DFT results

Q: What does r2SCAN meta-GGA give for Ba2SrSbO6 (R-3, no. 148)?
A: The cell volume V (hexagonal axes, Z = 3) is 490.8 Å³.

Task: estimate the r2SCAN meta-GGA result for LiAg2PS4 (I-42m, no. 121).
Answer: volume of the conventional unit cell 340.3 Å³ and number of formula units Z 2

Task: estimate the DFT-LDA result for Na2CdSbH (P4/mmm, no. 123).
Answer: cell volume 91.55 Å³, number of formula units Z 1 and volume per atom 18.31 Å³

Task: estimate the r2SCAN meta-GGA result for Sr2HgF6 (P-3m1, no. 164).
Answer: cell volume V 139.6 Å³ and number of formula units Z 1

Task: estimate the DFT-LDA result for ZrTaC2 (P4/mmm, no. 123).
Answer: unit cell volume 46.13 Å³ and number of formula units Z 1

Task: estimate the DFT (PBE) result for Pb2SbTaO6 (Amm2, no. 38).
Answer: unit cell volume (Z = 2) 375.5 Å³

Q: What does r²SCAN+rVV10 give for AlAgMo2O8 (P-3m1, no. 164)?
A: The cell volume V (Z = 1) is 166.0 Å³.

Task: estimate the rigid-ion Morse (force field) result for LiAlSiGeO6 (P2, no. 3).
Answer: cell volume V (10 atoms) 139.3 Å³

Q: What does HSEsol give for D022 titanium trialuminide?
A: The unit cell volume (Z = 2) is 122.9 Å³ and the volume per atom is 15.36 Å³.

Q: What does DFT (PBEsol) give for CsNaCaH4 (I4mm, no. 107)?
A: The unit-cell volume (Z = 2) is 271.5 Å³.

Q: What does DFT (PBE) give for Ga3AlN2Sb2 (Pmm2, no. 25)?
A: The unit-cell volume is 153.7 Å³, the number of formula units Z is 1 and the volume per atom is 19.21 Å³.

Q: What does B1WC give for Ba2TcH7 (Cm)?
A: The unit cell volume is 272.7 Å³ and the number of formula units Z is 2.

Task: estimate the DFT (PBEsol) result for Al6Sb5As (P31m, no. 157).
Answer: volume of the conventional unit cell 337.7 Å³, number of atoms in the cell 12 and volume per atom 28.14 Å³

Task: estimate the r²SCAN+rVV10 result for pyrochlore bismuth pyrotitanate.
Answer: unit cell volume 1091 Å³ and number of formula units Z 8

Q: What does r²SCAN+SOC give for TaSi4C5 (P3m1)?
A: The unit cell volume (10 atoms) is 111.3 Å³.

Task: estimate the r2SCAN meta-GGA result for LaFe2P4 (I4/mmm).
Answer: unit cell volume 229.0 Å³ and number of atoms in the cell 14

Q: What does DFT (PBE) give for MgCd2ZnO4 (Amm2, no. 38)?
A: The volume of the unit cell is 241.7 Å³ and the number of formula units Z is 2.

Task: estimate the r2SCAN meta-GGA result for Ba3GaN3 (P6_3/m, no. 176).
Answer: conventional cell volume 321.0 Å³ and number of formula units Z 2

Q: What does DFT (PBEsol) give for ScNbSn4 (F222)?
A: The cell volume V (24 atoms) is 510.8 Å³.

Q: What does r2SCAN meta-GGA give for cubic Y2O3 (Ia-3)?
A: The volume of the conventional unit cell is 1194 Å³, the number of atoms in the cell is 80 and the volume per atom is 14.93 Å³.

Q: What does HISS give for CsYIn2BrCl5 (P1, no. 1)?
A: The unit cell volume (10 atoms) is 375.8 Å³.

Q: What does HSE06+D3 give for Pb2GeClF5 (Cm, no. 8)?
A: The volume of the unit cell is 302.4 Å³ and the number of formula units Z is 2.

Task: estimate the DFT (PBEsol) result for HfTaTi2N2 (Pm, no. 6).
Answer: volume of the conventional unit cell (6 atoms) 78.13 Å³ and volume per atom 13.02 Å³

Task: estimate the r2SCAN meta-GGA result for CrFe5Pd4 (Cmmm, no. 65) (remark: doubtful).
Answer: unit cell volume 269.3 Å³ and number of formula units Z 2